Simulation summary

4H-SiC, B-S pair (BSi–SC) / hybrid DFT (HSE06) / transition level above valence band (+1/0): 3.06 eV / transition level below conduction band (+1/0): 0.08 eV
amorphous HfAl2O5, interstitial Co, mean over sites / hybrid DFT (HSE06) (remark: this method failed its lab check; a learned potential made the glass) / transition level above valence band (+3/+2): 0.95 eV / transition level below conduction band (+3/+2): 4.78 eV / transition level above valence band (+2/+1): 3.48 eV / transition level below conduction band (+2/+1): 2.25 eV / transition level above valence band (+1/0): 4.54 eV / transition level below conduction band (+1/0): 1.19 eV
CdCuAgSiTe4 (No. 82), missing Cu atom (VCu) / hybrid DFT (HSE06) / transition level above valence band (0/-1): 0.04 eV / transition level below conduction band (0/-1): 1.13 eV
W2Zn2SrBa3O12 (No. 160), missing Sr atom (VSr) / DD-RSH-CAM / transition level above valence band (+2/-2): 1.87 eV / transition level below conduction band (+2/-2): 3.69 eV
AlGa4Sb5 (No. 160), O on the Sb site (OSb), position 3a, x/a = 0, y/b = 0, z/c = 0.85 / hybrid DFT (HSE06) / transition level above valence band (+1/-1): 0.46 eV / transition level below conduction band (+1/-1): 0.51 eV
BaAg2PdF6 (C2/m), Sr on Ag's site / r2SCAN with HSE06 band edges (remark: further charges may be stable) / transition level above valence band (+1/0): 1.75 eV / transition level below conduction band (+1/0): 1.54 eV
WMoS4 (Cmm2), Re on Mo's site / r2SCAN+rVV10 with HSE06 band edges / transition level above valence band (+1/0): 1.27 eV / transition level below conduction band (+1/0): 0.27 eV
Zn2Cu2Ca3As4 (No. 164), missing Zn atom (VZn) / r2SCAN with HSE06 band edges / transition level above valence band (0/-1): 0.01 eV / transition level below conduction band (0/-1): 0.66 eV / transition level above valence band (-1/-2): 0.04 eV / transition level below conduction band (-1/-2): 0.63 eV
Sr3BO3P (No. 194), missing P atom (VP) / r2SCAN with HSE06 band edges / transition level above valence band (+2/+1): 0.97 eV / transition level below conduction band (+2/+1): 1.94 eV / transition level above valence band (+1/0): 2.58 eV / transition level below conduction band (+1/0): 0.33 eV
Ti2Ru3As2 (R3m), Ge on As's site, site 3a at 0 0 0.25 / hybrid DFT (HSE06) / transition level above valence band (0/-1): 0.00 eV / transition level below conduction band (0/-1): 0.89 eV
AlSr3Sb3 (No. 64), O on the Sb site (OSb), at (0, 0.21, 0.39), Wyckoff 8f / r2SCAN+rVV10 with HSE06 band edges / transition level above valence band (+1/-1): 0.74 eV / transition level below conduction band (+1/-1): 0.28 eV
stibnite Sb2S3 (Pnma), S vacancy, site 4c at 0.2 0.25 0.31 / r2SCAN+rVV10 with HSE06 band edges (remark: further charges may be stable) / transition level above valence band (+2/0): 1.16 eV / transition level below conduction band (+2/0): 0.67 eV
HfMg2O4 (No. 12), missing Mg atom (VMg) / hybrid DFT (HSE06) (remark: further charges may be stable) / transition level above valence band (+3/+2): 0.53 eV / transition level below conduction band (+3/+2): 4.96 eV / transition level above valence band (+2/-1): 1.18 eV / transition level below conduction band (+2/-1): 4.31 eV / transition level above valence band (-1/-2): 1.31 eV / transition level below conduction band (-1/-2): 4.17 eV
amorphous InGaZnO4, Ir on In's site, mean over sites / hybrid DFT (HSE06) (remark: this method failed its lab check; a learned potential made the glass; often metastable) / transition level above valence band (0/-1): 3.40 eV / transition level below conduction band (0/-1): -0.73 eV / transition level above valence band (-1/-2): 3.46 eV / transition level below conduction band (-1/-2): -0.79 eV / transition level above valence band (0/-2): 3.43 eV / transition level below conduction band (0/-2): -0.76 eV
Ag3AsS4 (No. 31), F on the S site (FS), position 2a, x/a = 0, y/b = 0.1, z/c = 0.61 / r2SCAN with HSE06 band edges (remark: further charges may be stable) / transition level above valence band (+1/-1): 0.83 eV / transition level below conduction band (+1/-1): 0.73 eV
Ta2Sr4O9 (No. 176), Eu on the Sr site (EuSr), Wyckoff site 2b, x = 0, y = 0, z = 0 / r2SCAN with HSE06 band edges / transition level above valence band (+1/0): 3.42 eV / transition level below conduction band (+1/0): 2.47 eV / transition level above valence band (0/-1): 5.40 eV / transition level below conduction band (0/-1): 0.49 eV
MgCdGe2As4 (I-4), Mg vacancy / r2SCAN+rVV10 with HSE06 band edges / transition level above valence band (-1/-2): 0.24 eV / transition level below conduction band (-1/-2): 0.87 eV
rutile SnO2 (P42/mnm), In on Sn's site next to Nb on Sn's site / hybrid DFT (HSE06) / transition level above valence band (+1/0): 0.23 eV / transition level below conduction band (+1/0): 2.61 eV
amorphous Si36.36N18.18O45.45 (at.%), Co on the Si site (CoSi), mean across sites / DFT (r2SCAN) (remark: the same calculation in HSE06 failed its lab check in oxides; a learned potential made the glass) / transition level above valence band (+1/0): -0.29 eV / transition level above valence band (0/-1): 0.79 eV / transition level above valence band (-1/-2): 2.89 eV
YSc2In3Se6 (C2/m), Zr on Y's site / r2SCAN+rVV10 with HSE06 band edges / transition level above valence band (+1/0): 0.26 eV / transition level below conduction band (+1/0): 0.47 eV / transition level above valence band (0/-1): 0.49 eV / transition level below conduction band (0/-1): 0.24 eV
monoclinic HfO2 (P21/c), Sn on Hf's site next to Sn on Hf's site / DFT (r2SCAN) / transition level above valence band (0/-2): 3.74 eV
amorphous Al42.86N14.29O42.86 (at.%), C on the O site (CO), mean across sites / DFT (r2SCAN) (remark: the same calculation in HSE06 failed its lab check in oxides; a learned potential made the glass) / transition level above valence band (+2/+1): 1.16 eV / transition level above valence band (+1/0): 1.44 eV / transition level above valence band (0/-1): 1.80 eV / transition level above valence band (-1/-2): 2.36 eV / transition level above valence band (+2/0): 1.30 eV / transition level above valence band (+1/-1): 1.62 eV
Ag2MgSiS4 (I-4), interstitial H / r2SCAN with HSE06 band edges / transition level above valence band (+1/-1): 1.80 eV / transition level below conduction band (+1/-1): 1.13 eV
HgZnSe2 (I-42d), Se vacancy / DD-RSH-CAM / transition level above valence band (+2/0): 0.89 eV / transition level below conduction band (+2/0): 0.47 eV
LiSi2N3 (No. 36), Fe on the Li site (FeLi) / r2SCAN with HSE06 band edges / transition level above valence band (+2/+1): 1.10 eV / transition level below conduction band (+2/+1): 5.40 eV / transition level above valence band (+1/0): 3.79 eV / transition level below conduction band (+1/0): 2.72 eV / transition level above valence band (0/-1): 4.84 eV / transition level below conduction band (0/-1): 1.66 eV
Zn3Te2Se (No. 9), H interstitial defect (H(i)) / hybrid DFT (HSE06) / transition level above valence band (+1/-1): 1.17 eV / transition level below conduction band (+1/-1): 1.06 eV
ZnMg4O5 (No. 12), Al on the Mg site (AlMg), 4i Wyckoff site with reduced coordinates (0.2, 0, 0.8) / r2SCAN with HSE06 band edges / transition level above valence band (+1/0): 5.36 eV / transition level below conduction band (+1/0): 0.04 eV
α-Al2O3, Mg on the Al site (MgAl) / DD-RSH-CAM (remark: further charges may be stable) / transition level above valence band (+1/0): 1.61 eV / transition level below conduction band (+1/0): 8.45 eV / transition level above valence band (0/-1): 2.22 eV / transition level below conduction band (0/-1): 7.83 eV [experiment: Al2O3 (sapphire, R-3c): defect level above the valence band 0.7 eV (single crystal, for Mg, 220 to 300 K, acceptor, thermal energy to free trapped hole, compensated crystals after UV excitation, thermal recombination kinetics)]
amorphous Y2O3, interstitial C, mean over sites / DFT (r2SCAN) (remark: the same calculation in HSE06 failed its lab check; a learned potential made the glass) / transition level above valence band (-2/-3): 3.33 eV / transition level above valence band (-3/-4): 3.13 eV / transition level above valence band (+4/+2): 1.79 eV / transition level above valence band (+2/0): 2.87 eV / transition level above valence band (+1/-1): 2.72 eV / transition level above valence band (-2/-4): 3.23 eV
beta-Ga2O3, Li-S pair (LiGa–SO) / hybrid DFT (HSE06) (remark: Li_Ga–S_O(+6) may not be converged; Li_Ga–S_O(+4) has rearranged away from the named sites) / transition level above valence band (+6/+4): 0.48 eV / transition level below conduction band (+6/+4): 3.71 eV
ilmenite SnZnO3, Li on the Zn site (LiZn) / DD-RSH-CAM (remark: further charges may be stable) / transition level above valence band (0/-1): 1.86 eV / transition level below conduction band (0/-1): 2.78 eV
CuYBaTe3 (No. 63), Y-on-Cu antisite (YCu) / hybrid DFT (HSE06) (remark: further charges may be stable) / transition level above valence band (+2/+1): 1.04 eV / transition level below conduction band (+2/+1): 0.12 eV / transition level above valence band (+1/0): 1.13 eV / transition level below conduction band (+1/0): 0.03 eV